Computed values

Formula; Symmetry; Functional; Result
tetragonal silver scandium gallium selenide Ag2ScGaSe4; I-4, tetragonal; HSE06; "volume of the conventional unit cell 424.7 Å³; number of formula units Z 2; volume per atom 26.54 Å³"
monoclinic potassium copper fluoride KCu3F8; C2/m, monoclinic; r2SCAN; volume of the conventional unit cell (Z = 2) 300.0 Å³
rhombohedral scandium gold sulfide ScAuS2; R3m, rhombohedral; r2SCAN; "volume of the conventional unit cell (hexagonal axes) 246.8 Å³; number of formula units Z 3"
tetragonal cadmium mercury telluride CdHgTe2; P-4m2, tetragonal; Stillinger-Weber (force field); "volume of the conventional unit cell 135.4 Å³; number of formula units Z 1"
ScMn2Al5; I4/mmm; PBEsol; "volume of the conventional unit cell 237.9 Å³; number of formula units Z 2; volume per atom 14.87 Å³"
YInN2; P4/mmm; PBEsol; "volume of the conventional unit cell (4 atoms) 55.07 Å³; volume per atom 13.77 Å³"
B20 PtAl; P213; PET-OMat-S (machine-learned potential); "volume of the conventional unit cell 118.6 Å³; number of formula units Z 4; volume per atom 14.83 Å³"
orthorhombic platinum palladium germanide Pt5PdGe3; Amm2, orthorhombic; PET-OMat-S (machine-learned potential); "volume of the conventional unit cell 284.4 Å³; number of atoms in the cell 18"
trigonal cobalt nickel indium antimonide CoNi2InSb; P3m1, trigonal; PBEsol; volume of the conventional unit cell (Z = 1) 75.36 Å³
AlSb; F-43m; LDA; "volume of the conventional unit cell (Z = 4) 227.1 Å³; volume per atom 28.38 Å³"
hexagonal tungsten molybdenum nitride WMo3N4; P-6m2, hexagonal; LDA; "volume of the conventional unit cell 78.00 Å³; number of formula units Z 1; volume per atom 9.750 Å³"
full-Heusler TiCo2Sn; -; r2SCAN; "volume of the conventional unit cell (16 atoms) 222.6 Å³; volume per atom 13.91 Å³"